crystal  symmetry  theory  unit cell volume (8 atoms) [Å³]
Co₃Cu₂Pd₂Ni  P4̄m2, no. 115  r2SCAN  97.40